Calculated properties

Sn3Cd3SSe5 (space group P3m1) was studied in r2SCAN meta-GGA, where its formation energy equals -0.5 eV per atom. Within mBEEF, BaHfSb2O8 (space group C2/m) is found to have a formation energy of -2.4 eV per atom. Within r2SCAN meta-GGA, CaYCu2Sn2 (space group P3m1) is found to have a formation energy of -0.6 eV per atom. SnN3Cl (space group P21/m) was studied in DFT (PBEsol), where its formation energy equals 0.0 eV per atom. Within r2SCAN meta-GGA, Ba2N2H (space group C2/c) is found to have a formation energy of -0.7 eV per atom. Within r²SCAN+rVV10, C19H13ClO2 (space group P21) is found to have a formation energy of -0.1 eV per atom. Within r2SCAN meta-GGA, TiPdAuGa (space group F-43m) is found to have a formation energy of -0.5 eV per atom. Within r²SCAN+rVV10, Ag3F8 (space group P21/c) is found to have a formation energy of -1.3 eV per atom.